Calculated properties

formula & symmetry & system & method & calculated band gap [eV] \\
\hline
NbRuPtCu & P4mm & on the lattice of NbRuPtAl & PBE & 0.00 \\